Ga6AlAs7 (I-4m2) / AMSET (on r2SCAN's bands) / electron mobility (μ_e) of the cell's absorber 5639.4 cm²/(V s) / hole mobility (μ_h) of the cell's absorber 290.4 cm²/(V s)